Compound  Symmetry  Method  Remark  Result
rock-salt ScN  Fm-3m  RPBE  -  cell volume V 93.48 Å³; number of formula units Z 4
L12 Pt3Ni  Pm-3m  hybrid DFT (HSE06)  doubtful  cell volume V (Z = 1) 57.56 Å³
MgCdH4F8  F222, no. 22  DFT-PBEsol  -  cell volume V 522.8 Å³; number of atoms in the cell 56
KNaCu2Se2  P-3m1, no. 164  PET-OMAD-S (machine-learned potential)  -  cell volume V (6 atoms) 129.1 Å³
RuCo4Al4Si  Amm2, no. 38  PET-OMat-S (machine-learned potential)  -  cell volume V (Z = 2) 236.6 Å³
Al4B3P7  Imm2  DFT-PBEsol  -  cell volume V 454.8 Å³; number of atoms in the cell 28; volume per atom 16.24 Å³
zinc-blende MnP  -  DFT (r2SCAN)  -  cell volume V (8 atoms) 166.6 Å³
CaYZn2  Fm-3m, no. 225  SevenNet-l3i5 (machine-learned potential)  -  cell volume V 378.1 Å³; number of formula units Z 4; volume per atom 23.63 Å³
wurtzite-derived Mg2SbN3  Cmc2_1, no. 36  PET-OMat-S (machine-learned potential)  -  cell volume V (Z = 4) 334.0 Å³; volume per atom 13.92 Å³
RbLi2InCl6  R-3, no. 148  PET-MAD-S 1.6 (machine-learned potential)  -  cell volume V (hexagonal axes, 30 atoms) 834.2 Å³
Mg3WO6  P21/c  r2SCANh  -  cell volume V (Z = 2) 202.4 Å³; volume per atom 10.12 Å³
TiTaRu4Al2  P4/mmm  optB88-vdW  -  cell volume V 115.2 Å³; number of atoms in the cell 8
ScZrPd  I4mm  DFT (r2SCAN)  -  cell volume V 119.2 Å³; number of formula units Z 2
Y5RhAu4  P4/mmm  DFT-PBEsol  -  cell volume V (Z = 1) 217.8 Å³
Mg3Cd  P6_3/mmc, no. 194  DFT (r2SCAN)  -  cell volume V 170.8 Å³; number of atoms in the cell 8
TaN  P6_3/mmc, no. 194  r2SCAN+SOC  -  cell volume V (Z = 2) 42.34 Å³